Calculated properties

IrTeSe2 (space group P1) was studied in r²SCAN, where its C45 equals -2.3 GPa, its C46 equals 1.9 GPa and its C56 equals -0.6 GPa.

AgF4K2 (space group Cmce) was studied in HSE, where its maximum absolute local magnetic moment on Ag (atomic-sphere integration) equals 0.63 μB and its maximum absolute local magnetic moment on F (atomic-sphere integration) equals 0.12 μB.

MnZn7 (space group R-3m) was studied in SevenNet-0 (machine-learned potential), where its G_VRH equals 5.86 GPa, its Hill Young's modulus EH equals 17.04 GPa, its C11 equals 69.90 GPa, its C12 equals 56.93 GPa, its C13 equals 59.44 GPa and its C33 equals 66.15 GPa.

GeNiPr (space group Pnma) was studied in r²SCAN, where its B0 equals 70 GPa.

P6/mmm SrAg5(0001) on F-43m BAs(111)B was studied in r2SCAN+rVV10, where its minimum interfacial distance equals 2.82 Å.

GeO4Rh (space group I4_1md) was studied in r²SCAN, where its shear modulus μ equals 124 GPa, its Young's modulus (Y) equals 320 GPa, its Poisson's ratio ν equals 0.29, its ρ_calc equals 6.71 g/cm3, its K equals 256 GPa and its AU equals 2.0.

Within r²SCAN, ordered Zr3In0.25Al0.75 (space group P4/mmm) is found to have a formation energy of -0.3 eV atom⁻¹.

Al2CaSi2 (space group P-3m1) was studied in HSE06 with spin–orbit coupling, where its σ/τ at zero doping and T = 300 K equals 15 ×10¹⁸ per Ω m s, its σ/τ at zero doping and T = 600 K equals 20 ×10¹⁸ per Ω m s and its σ/τ at zero doping and T = 900 K equals 28 ×10¹⁸ per Ω m s.

Within GGA-PBEsol, Mo3Ni2Pt (space group Cmmm) is found to have a formation energy of -0.1 eV atom⁻¹.

Fe4Si2Tm (space group Pnnm) was studied in r²SCAN, where its mean atomic volume equals 14 Å³ per atom.

the (310) AgCdInSe3 surface (space group C222_1) was studied in r2SCAN+rVV10, where its surface energy σ equals 0.5 J/m^2.

Cr3MnNa3O8 (space group R-3m) was studied in r2SCAN+U, where its maximum spin moment within an atomic sphere equals 2.71 μB.

A neutral platinum vacancy in Ga9Ho3Pt2 (space group Immm) (Pt-rich growth conditions) was studied in r²SCAN, where its formation energy of the unrelaxed defect equals 2.60 eV and its change in total magnetization ΔM (4f moments not counted) equals 0.0 μB.

Within r²SCAN, CeHgOSb (space group P4/nmm) is found to have an effective density of states in the valence band at 300 K of 5.7e+19 cm⁻³, an energy separation to the next valence band of the same spin of 0.00 eV and a magnitude of the VBM offset between spin channels of 0.03 eV.

Within r2SCAN+rVV10, 1T-GeTe2 (space group P-3m1) is found to have a B0 of 27 GPa.

Within r²SCAN, CGa2OTi4 (space group P-3m1) is found to have a DOS at the Fermi level of 0.39 per eV per atom.

N3Nb5Ta (space group Cm) was studied in HSE, where its formation energy equals -1.1 eV atom⁻¹.

Within GGA-PBEsol, TlCd2BO3BrCl (space group R3) is found to have a G_VRH of 8.08 GPa, a Hill Young's modulus EH of 21.99 GPa, a C11 of 60.80 GPa, a C12 of 27.72 GPa and a C13 of 18.44 GPa.

C4H14Cl4CuN2 (space group P2_1/c) was studied in r2SCAN+rVV10, where its effective density of states in the valence band at 300 K equals 5.9e+20 cm⁻³, its energy separation to the next valence band of the same spin equals 0.00 eV and its magnitude of the VBM offset between spin channels equals 0.53 eV.

Ba2F2Te (space group I4/mmm) (600 K) was studied in r2SCAN+rVV10, where its frequency at 50% cumulative lattice thermal conductivity equals 50 1/cm and its frequency at 90% cumulative lattice thermal conductivity equals 104 1/cm.

Within r²SCAN, ILiO6Sr2 (space group C2/m) is found to have a DOS effective mass md* of the conduction band of 0.72 m_0, a conduction band effective density of states Nc at 300 K of 1.5e+19 cm⁻³, an energy of the next conduction band above the lowest one of 3.02 eV, an effective mass of holes of 2.2 m_0, a mh* (DOS) of 6.5 m_0 and an effective density of states in the valence band at 300 K of 4.1e+20 cm⁻³.

Mg4Te3S (space group Pmn21) was studied in r2SCAN and r2SCAN+rVV10, where its highest n³r normalized by the relative permittivity in the field direction equals 0.69 pm/V.

Within r2SCAN with HSE06 band edges, a substitutional nitrogen impurity at the selenium site in Al2Cu2SSe3 (space group C2) (4c position, (x, y, z) = (0.25, 0.73, 0.75), growth chemical potentials minimizing the defect's E_form) (remark: further charges may be stable) is found to have a formation energy in the 0 charge state with the Fermi level at the valence band maximum of 2.23 eV and a formation energy in the -1 charge state with the Fermi level at the valence band maximum of 2.73 eV.

Within r2SCAN+D3(BJ), Au2CuPS4 (space group I-4) is found to have a min. optical phonon freq. at Γ (imag. as negative) of -32.99 1/cm.